* Sc3Au2Zn2Ge2 [Cm]: PBEsol enthalpy of formation -0.67 eV per atom
* Cu8Ga [I4/mmm]: r2SCAN enthalpy of formation -0.04 eV per atom
* Si2SeS3 [P21]: rVV10 enthalpy of formation -0.65 eV per atom
* AgBSe2 [Pna21]: r2SCAN enthalpy of formation -0.11 eV per atom
* Na2SnCl6 [P-31m]: r²SCAN+D3(BJ)-ATM enthalpy of formation -1.60 eV per atom
* ZrxY1−xN (x = 0.233) [Fm-3m], random substitutional alloy: r2SCAN enthalpy of formation -1.96 eV per atom
* Cs3Sb2I6Cl3 [P-3m1]: r²SCAN+rVV10 enthalpy of formation -1.25 eV per atom
* ZnPt3O6 [Cmmm]: r²SCAN+U enthalpy of formation -0.94 eV per atom